tetragonal AlInP₂(112) [zincblende (110)] on a sulvanite-type Cu₃VSe₄(110) substrate | r2SCAN+rVV10 | ideal work of separation 0.95 J/m² | shortest interfacial contact distance 2.19 angstrom | interfacial dipole 0.49 eV
SiSn (space group No. 216), (111)-plane biaxial strain: -0.75% | r²SCAN (remark: doubtful) | electron effective mass 0.14 m0
Au8Ga2Sn (space group C2/m) | r²SCAN | bare Drude plasma energy 5.96 eV | minimum unscreened ħω_p over polarizations 5.67 eV | Q_LSP (−ε′/ε″) at 633 nm 0.93 | αs (opaque sample) 25 % | visible light transmission (VLT) through a 10 nm film 24 % | energy width ΔE of the hyperbolic window 0.00 eV
scandium hafnium tantalum oxide (ScHfTaO₆) (space group No. 102) | HSE | atomic volume 12.1 Å³/atom
strontium zirconium oxide (Sr₆ZrO₈) (space group No. 225) | DD-RSH-CAM | computed largest energy gap near the Fermi level 6.699 eV | computed HOMO-LUMO energy gap ΔEHL 6.699 eV
interstitial O atom at the Si₀.₅Ge₀.₅-on-Ge(001) interface, 0.78×10¹⁴ cm⁻² | r²SCAN (remark: the alloy is an ordered stand-in) | segregation energy relative to bulk germanium -1.85 eV | energy of segregation to the interface from within Si₀.₅Ge₀.₅ 0.01 eV | shift in band alignment of Si₀.₅Ge₀.₅ with respect to germanium 0.01 eV
barium yttrium oxide (Ba₃Y₂O₆) (space group No. 139) | r²SCAN | computed bandgap energy 3.00 eV
Mo₂LaO₇F (space group No. 13) | r²SCAN | E_hull 30 meV atom⁻¹ | crystal binding energy relative to isolated atoms 5.95 eV per atom | ρ 4.23 g cm⁻³
CaTa2O6 (space group P-3), (10-11) surface | r²SCAN | E_surf 0.80 J/m²
Rb2MgMnF6 (space group P4/mmm), +1% biaxial strain in the (001) plane | r²SCAN (remark: not the ground state) | magnetization M 0.50 μ_B/atom
Ni-Pd-Pt compound NiPd₂Pt (space group No. 12) | r²SCAN | ε′(633 nm) -16 | ε″(633 nm) 23
Mg2Ga6Sn (space group Imm2) | r²SCAN (remark: metallic, and in good metals electrons carry most of the heat) | Pugh's ratio B/G 2.55 | longitudinal elastic wave velocity (vl) 3.97 km s⁻¹ | transverse sound velocity 2.02 km s⁻¹ | mean acoustic wave velocity 2.26 km s⁻¹ | Debye temperature 248 K | lower limit of lattice thermal conductivity 0.60 W/(m K)
CsCl-type YbIn(111) on a hexagonal Nb₂AlC(0001) substrate | r2SCAN+rVV10 | ideal work of separation 3.13 J/m² | shortest interfacial contact distance 2.94 angstrom | contact potential difference -0.61 eV
BaTiTeO6 (space group P312) | r²SCAN | κL along a at 300 K (BTE, r2SCAN) 5.87 W/(m K) | lattice contribution to the thermal conductivity along b at 300 K (Boltzmann transport, r2SCAN meta-GGA) 5.87 W/(m K) | κL,c(300 K) from DFT (r2SCAN) + phonon BTE 3.42 W/(m K) | phonon mean free path at which the normalized cumulative κL reaches 0.5 (BTE with r2SCAN, T = 300 K) 24.0 nm | average LTC at 300 K excluding isotope scattering, from r2SCAN Boltzmann transport calculations 5.09 W/(m K) | relative weight of four-phonon processes in the scattering of heat-conducting phonons at 300 K (r2SCAN Boltzmann transport) 7.1 %
Nb-Ta-Ru compound NbTaRu₄ (space group No. 38) | DFT-LDA (remark: doubtful: it includes the strain energy of another functional's geometry) | alloy formation enthalpy from the Cmmm parent compounds NbTa₅ and NbRu₅ -1.421 meV atom⁻¹
sodium lithium copper bromide (NaLi₂CuBr₄) (space group No. 121), interstitial hydrogen (Hᵢ), Δμ at the growth limit of lowest defect ΔHf | r2SCAN+rVV10 with HSE06 band edges | defect formation energy of the +1 charge state for EF at the valence band edge 0.91 eV | defect formation energy of the 0 charge state for EF at the valence band edge 1.90 eV | defect formation energy of the -1 charge state for EF at the valence band edge 3.68 eV
mercury cadmium tin antimonide (HgCdSn₂Sb₄) (space group No. 82) | rev-vdW-DF2 | average DOS within approximately ±0.2 eV of the Fermi level 0.059 states/eV per atom
Sc₆Ge₂Te₃Se (space group No. 12) | r²SCAN | volume-normalized absorption cross section of a small nanosphere in water (400–700 nm) 15 μm²/μm³ | volume-normalized absorption cross section of a small nanosphere in water (700–1350 nm) 5.9 μm²/μm³
lithium palladium indium fluoride (LiPdInF₆) (space group No. 102) | r²SCAN | AFM–PM transition temperature TN 1.4 K | magnetic ordering temperature in the mean-field approximation 18 K | paramagnetic Curie temperature θp -16 K
Y-Ni-Ga compound YNi₆Ga₄ (space group No. 187) | r²SCAN | ε2 at 3 eV excluding the intraband (Drude) term 9.7 | ε2 at 5 eV excluding the intraband (Drude) term 7.6
Zr-Fe-Pd compound Zr₂FePd₉ (space group No. 123) | r²SCAN | rigidity modulus 84.0 GPa | elastic modulus 219 GPa | Poisson's ratio 0.30 | ρ 10.7 g cm⁻³ | inverse volume compressibility 185 GPa | universal anisotropy index (5G_V/GR + KV/KR − 6) 0.34
CsAsSe2 (space group Pbca) | r2SCAN+rVV10 | nearest-neighbour As–Se distance 2.32 angstrom | nearest-neighbour Cs–Se distance 3.70 angstrom
manganese hafnium tin oxide (MnHfSnO₆) (space group No. 102) | r2SCAN+U (remark: without LO-TO splitting) | highest Γ-point phonon frequency 788 cm⁻¹
V3NiAl (space group P21/m) | r²SCAN | formation energy per atom -0.26 eV per atom